Simulation summary

LiNbO2 (R3m), S on O's site, site 3a at 0 0 0.42, in the growth that favours it most by r²SCAN with HSE06 band edges (remark: further charges may be stable) => ΔE_f(q = 0) with the Fermi energy at the VBM 1.61 eV
monoclinic Zn3Mg4O7 (C2/m), H in an interstitial position by r²SCAN, against HSE06's band edges => E_C − E_D 0.28 eV, depth of the deepest CTL from the closest band edge 0.28 eV, acceptor level position above E_v 3.81 eV, formation energy of H_i⁺ at the VBM relative to H2 gas -0.39 eV
trigonal Al2TeO6 (P321) by r2SCAN => incompressibility 212 GPa
cubic ordered Ba0.25Sr0.5Ca0.25 (Fm-3m) by r2SCAN => elastic modulus c11 16.8 GPa, elastic modulus c12 9.9 GPa, elastic modulus c44 13.9 GPa